DFT results

crystal	space group	case	theory	remark	result
BaPdZn2	R-3m	-	r2SCAN	-	real part ε1 of the complex permittivity for 633 nm light -8.2; dielectric loss factor ε″ at 633 nm wavelength 10
ScO	Pmmn	-	r2SCAN	-	mean atomic volume 14.4 Å³/atom
SrPtSn2	Cmcm	-	r2SCAN	-	average Bader volume of Sr 20.3 Å3; average Bader volume of Pt 28.4 Å3; average Bader volume of Sn 28.2 Å3
RbBa4P3O	I4/mcm	-	HSE06	-	calculated minimum direct energy gap 1.99 eV; calculated band gap with SOC 1.83 eV
melt-quenched amorphous Al0.7Si0.3Ox	-	-	r²SCAN+rVV10	a learned potential made the glass	average Born effective charge of Al 2.80 e; average Born effective charge of O -1.76 e; average Born effective charge of Si 3.16 e
ThNBr (thorium nitride bromide)	P4/nmm	V_N center	HSE06	further charges may be stable	(3+/2+) CTL above the VBM 1.28 eV; (3+/2+) CTL below the CBM 2.35 eV; (2+/+) CTL above the VBM 2.11 eV; (2+/+) CTL below the CBM 1.52 eV
RbIO2F2 (rubidium difluoroiodate)	Pca21	-	r2SCAN	-	4p-projected electron count per Rb site in the occupied bands 6.0; VBM-referenced center of mass of the occupied Rb 4p partial DOS -7.98 eV; 5p-projected electron count per I site in the occupied bands 2.1; VBM-referenced center of mass of the occupied I 5p partial DOS -4.78 eV; 2p-projected electron count per O site in the occupied bands 4.9; VBM-referenced center of mass of the occupied O 2p partial DOS -1.64 eV
Ba2NiSb2	Ibam	-	r²SCAN+rVV10	-	abs(m_spin) on Ni (SOC) 0.20 μ_B
A15 Mo3Ge	Pm-3n	Re_Ge center, 1 in 8	r2SCAN	-	lattice parameter a 4.945 Å; mean dopant–neighbour distance over the 12 closest atoms 2.773 Å; atomic volume change ΔΩ/Ω0 0.638 %
ScTe (scandium monotelluride)	Fm-3m	-	r²SCAN+rVV10	-	ħω_p 5.19 eV; Fermi-surface rms average of vF 5.98 ×10⁵ m/s; resistivity–mean free path product (ρλ) 11.3 ×10⁻¹⁶ Ω m²
MgCdZnSe3	Cm	-	r2SCAN	-	mean atomic volume 25.9 Å³/atom
I-42d ZnSnSb2(110) on P-4m2 InGaSb2(112) [zincblende (110)], fit 2	-	-	r²SCAN+rVV10 with HSE06 band edges	not checked against measurements	barrier height for holes going from the film to the substrate -0.03 eV; barrier height for electrons going from the substrate to the film 0.22 eV